First-principles data

| compound | space group | functional | computed band gap with spin-orbit coupling [eV] |
|---|---|---|---|
| rhombohedral Ba2Pt6GeB | R-3m | r2SCAN meta-GGA | 0.00 |
| orthorhombic Y2MgSn2 | Immm | r2SCAN meta-GGA | 0.00 |